- Lu2HgS4 [Fd-3m]: GGA-PBEsol shear modulus (Hill average) 23.23 GPa, Young's modulus (Hill average) 62.98 GPa, elastic constant C11 92.39 GPa, elastic constant C12 62.59 GPa, elastic constant C44 31.29 GPa
- IrNi₂Re₂ [P2₁/m]: r2SCAN meta-GGA energy of formation -0.07 eV per atom
- NbRuPtCu [P4mm]: DFT-LDA energy of formation -0.26 eV per atom
- CuO₂C₂N₂ [C2/m]: r2SCAN+rVV10 (remark: the magnetic order is undecided) largest atomic moment 0.64 μB, magnetisation 0.14 T, lead of parallel spins over the best other order 0.0 meV per magnetic atom
- MnLi₃N₂ [Ibam], double counting: following, kelvin: 600: PBEsol+DMFT at 600 K, paramagnetic paramagnet's gap by DMFT 0.0 eV, paramagnet's largest lasting local moment along one axis by DMFT 2.0 μB, largest instantaneous local moment along one axis by DMFT 2.67 μB
- GaCuZr [P-6m2]: r2SCAN meta-GGA net moment 0.00 μB per atom
- NiCs₂Cl₄ [I4/mmm]: GGA-PBE net moment 0.00 μB per atom
- Al₂SiO₂N₂ [P2/m]: r2SCAN meta-GGA energy of formation -2.21 eV per atom